First-principles data

Crystal  Symmetry  Theory  Result
Al3MoSc2  No. 166  HSE06 hybrid DFT  unit cell volume (hexagonal axes) 324.0 Å³; number of formula units Z 3
SrB6  Pm-3m  r2SCAN meta-GGA  volume of the unit cell (Z = 1) 73.62 Å³
As2KSi6TaTi3  No. 38  r2SCAN meta-GGA  unit cell volume (Z = 2) 441.7 Å³
Co2GaTa  No. 139  r2SCAN meta-GGA  unit cell volume (Z = 2) 103.3 Å³; volume per atom 12.91 Å³